Compound, Symmetry, Theory, Computed band gap Eg [eV]
potassium difluoroiodate (KIO2F2), Pca2_1, GGA-PBEsol, 4.01
ZnAlBS4, I-4, HSE06 hybrid DFT, 4.11